Computed values

Be₆S₅O (#157) was studied in r2SCANh, where its mixing enthalpy with respect to P63mc BeO and P63mc BeS equals 108.4 meV atom⁻¹.